[r2SCAN+rVV10 shifted to the HSE06 gap] In3PaBr7 [Cm, #8]: RI (long-wavelength limit) = 2.06, ε_inf = 4.22, n(589 nm) = 2.13, long-wavelength birefringence = 0.100, refractive-index anisotropy at 589 nm = 0.125, Abbe number (νd) = 18
[r2SCAN shifted to the HSE06 gap] ordered K1.5Na0.5CrO4 [P-3m1, #164]: RI (long-wavelength limit) = 1.85, ε_inf = 3.41, n(589 nm) = 1.90, long-wavelength birefringence = 0.043, refractive-index anisotropy at 589 nm = 0.047, Abbe number (νd) = 20; vs experiment: refractive index = 1.728 (at 589 nm, middle principal value)
[r2SCAN shifted to the HSE06 gap] Na2LiP3O9·4H2O [P-1, #2]: RI (long-wavelength limit) = 1.48, ε_inf = 2.20, n(589 nm) = 1.49, long-wavelength birefringence = 0.029, refractive-index anisotropy at 589 nm = 0.030, Abbe number (νd) = 83
[r2SCAN+rVV10 shifted to the HSE06 gap] NaGa2I3 [I4/mmm]: RI (long-wavelength limit) = 2.55, ε_inf = 6.49, n(589 nm) = 2.93, long-wavelength birefringence = 0.144, refractive-index anisotropy at 589 nm = 0.328, direct optical absorption onset E_onset at 1 μm⁻¹ = 2.21 eV